First-principles data

[r²SCAN] Mo2RhPt5 in Amm2: lightness (L*) = 83, a* value = 2, CIELAB b* (+ yellow, − blue) = -5, colour coordinate C* (CIELAB) = 6